Computed values

CHGNet 0.3.0 (machine-learned potential) run on Pt2Si [P-62m] (remark: doubtful: it relaxed to a cell whose proportions differ from the given one's by over 8%) finished: conventional cell volume = 135.8 Å³, number of formula units Z = 3
r2SCAN+rVV10 run on PbSiF6 [R-3m] finished: conventional cell volume (hexagonal axes) = 283.9 Å³, number of atoms in the cell = 24, volume per atom = 11.83 Å³
hybrid DFT (HSE06) run on In3Al2Ga2P2As5 [Cm] finished: conventional cell volume (Z = 2) = 683.6 Å³, volume per atom = 24.42 Å³
DFT (r2SCAN) run on NbCoAl [P4122] finished: conventional cell volume = 169.9 Å³, number of atoms in the cell = 12
r2SCAN+rVV10 run on Ba2Cu [P63/mmc] finished: conventional cell volume (Z = 2) = 270.6 Å³, volume per atom = 45.10 Å³
PET-OMat-S (machine-learned potential) run on Na2MgSn [P63/mmc] finished: conventional cell volume = 224.6 Å³, number of formula units Z = 2
PBE+D3(BJ) run on anti-Ruddlesden-Popper Ba4Sb2O [I4/mmm] finished: conventional cell volume (Z = 2) = 496.0 Å³
DFT (r2SCAN) run on Li2YScTe4 [P-1] finished: conventional cell volume (Z = 2) = 435.6 Å³, volume per atom = 27.23 Å³
hybrid DFT (HSE06) run on MgAs4 [P21/c] finished: conventional cell volume = 233.9 Å³, number of formula units Z = 2
PET-OMAD-S (machine-learned potential) run on IrCu2 [P-3m1] finished: conventional cell volume = 37.54 Å³, number of atoms in the cell = 3
DFT (r2SCAN) run on Sb2SiSe7 [P21] finished: conventional cell volume = 622.2 Å³, number of formula units Z = 2
OFR2 run on BaLuB2O6 [R-3] finished: conventional cell volume (hexagonal axes, Z = 3) = 409.6 Å³
PET-OMAD-S (machine-learned potential) run on In2PSb [P-4m2] finished: conventional cell volume (4 atoms) = 94.26 Å³
MACE-MPA-0 (machine-learned potential) run on SnPbZr2O6 [Pmm2] finished: conventional cell volume = 151.8 Å³, number of atoms in the cell = 10
r2SCAN+U run on Mn2P4O13 [P21/c] finished: conventional cell volume = 936.3 Å³, number of formula units Z = 4
DFT (r2SCAN) run on HfAg2 [P6/mmm] finished: conventional cell volume (3 atoms) = 54.96 Å³, volume per atom = 18.32 Å³
DFT (r2SCAN) run on Mg3Co8InB8 [P-1] finished: conventional cell volume = 408.8 Å³, number of atoms in the cell = 40
SevenNet-0 (machine-learned potential) run on Hf8C5 [R-3m] finished: conventional cell volume (hexagonal axes, Z = 3) = 595.2 Å³, volume per atom = 15.26 Å³
WC run on TiAgIn [F-43m] finished: conventional cell volume (Z = 4) = 247.5 Å³, volume per atom = 20.62 Å³
DFT (PBE) run on Ta2O5 [Pbam] finished: conventional cell volume = 249.6 Å³, number of atoms in the cell = 14
PET-OMat-S (machine-learned potential) run on TiAl3-type NbGa3 finished: conventional cell volume (8 atoms) = 129.0 Å³
optB88-vdW run on Hf3TaC4 [Cmmm] finished: conventional cell volume (Z = 2) = 191.9 Å³
DFT (r2SCAN) run on FePt3Ni4 [Immm] finished: conventional cell volume (Z = 2) = 203.1 Å³, volume per atom = 12.70 Å³
DFT (PBEsol) run on MgSnAs2 [Ima2] finished: conventional cell volume (Z = 4) = 359.3 Å³